Q: What does PBEsol give for trigonal Co6NiGe4 (No. 156)?
A: The bulk elastic modulus is 194 GPa.